Simulation summary

LaCo₂Sb₂ in #69 by r²SCAN → unit cell volume (Z = 4) 411.0 Å³